Calculated properties

We ran DFT (r2SCAN) on SrIr2Ga5 (space group Immm) and found that its cell volume V (16 atoms) is 301.0 Å³ and its volume per atom is 18.81 Å³.

When Pd5AuAs (space group P4/mmm) is calculated with SevenNet-l3i5 (machine-learned potential), the unit cell volume is 115.9 Å³ and the number of atoms in the cell is 7.